First-principles data

With r2SCAN, we obtain for Zr2Mo3Co (P63/mmc) a degree of elongation of the equilibrium particle shape of 1.02, a flatness of the crystal's equilibrium form of 1, a Wulff area fraction of the main facet family of 21.6 %, a weighted surface energy of the Wulff shape of 2.55 J m⁻², a 5 nm particle formation energy of 0.239 eV per atom and a sphericity Ψ of the equilibrium particle shape of 0.99.

With r2SCAN, we obtain for BaCa2Ag2 (I4/mmm) a L* of 88, an a* coordinate in CIELAB color space of -1, a b* coordinate in CIELAB colour space of 9 and a CIELAB chroma C* of 9.

Calculations on Sc(HCO2)3 (R-3c) with r²SCAN+rVV10 yield a shear modulus G of 11.0 GPa, an elastic modulus of 28.8 GPa, a Poisson coefficient of 0.31, a crystal density of 2.14 g/cm³, a bulk modulus under hydrostatic loading of 20.6 GPa and a universal anisotropy index (5G_V/GR + KV/KR − 6) of 4.6.

With r2SCAN, we obtain for ordered Hf0.25Ti0.75N (Pm-3m) a λep of 0.87, a proportion of the total e-ph coupling strength λ carried by the three lowest-lying branches of 25 %, a SC transition temperature (Tc) of 14 K, a Tc^aniso of 14 K, a McMillan Tc of 15 K and a critical temperature Tc estimated with the Allen–Dynes equation of 15 K.

Calculations on Ag2GeMo2S3 (Pm) with HSE06 yield a calculated Eg of 0.0 eV.

With r2SCAN, we obtain for Mg2Ir5InSi2 (P4/mbm) an Ir 5d contribution to N(EF) in states per eV per Ir atom of 0.33, an In 5s contribution to N(EF) in states per eV per In atom of 0.029, an In 5p contribution to N(EF) in states per eV per In atom of 0.26 and a Si 3p contribution to N(EF) in states per eV per Si atom of 0.14.

With r²SCAN+rVV10, we obtain for Tl2CdGeO4 (Pmn21) a calculated minimum direct energy gap of 1.61 eV and a calculated fundamental gap including spin–orbit effects of 1.44 eV.

With rev-vdW-DF2, we obtain for AgSnGaF6 (P3) (+1.5% biaxial strain in the (0001) plane, other dimensions held) a strain energy of 1.230 meV per atom and an average of the two in-plane principal stresses (tension taken as positive) of 1.441 GPa.

Calculations on BiIn3Te6 (P21/m) with HSE06 yield a calculated minimum direct energy gap of 0.66 eV, a calculated fundamental gap including spin–orbit effects of 0.14 eV and a calculated spin-orbit-corrected direct band-gap energy of 0.41 eV.

Calculations on TiSn2 (I4/mcm) with r2SCAN yield a V/N of 23 Å³/atom.

With r2SCAN, we obtain for ordered inverse spinel magnesium indium oxide (P4122) an average linear thermal expansion coefficient at 1000 K of 8.3 ppm/K and an average linear thermal expansion coefficient at 1300 K of 8.4 ppm/K.

With r2SCAN, we obtain for WPt12Ga3 (P4/mmm) a W 5d electron count per atom (filled states) of 4.7, a mean energy of the filled tungsten 5d states measured from the Fermi level of -4.27 eV, a Pt 5d electron count per atom (filled states) of 8.9, a mean energy of the filled platinum 5d states measured from the Fermi level of -3.73 eV, a Ga 4s electron count per atom (filled states) of 1.3 and a mean energy of the filled gallium 4s states measured from the Fermi level of -7.05 eV.

With r2SCAN, we obtain for K2TlYF6 (R3) a calculated Eg of 5.5 eV.

Calculations on SnTe2 (I4/mmm) with r²SCAN+rVV10 yield a DOS at EF with SOC of 0.56 per eV per atom.

With r²SCAN+rVV10, we obtain for Cd3O2Se (Pnma) (no spin) a formation enthalpy of -1.0 eV per atom.

Calculations on Li4GaRh3O8 (R-3m) with r2SCAN yield a valence-band separation Ev1 − Ev2 of 0.12 eV.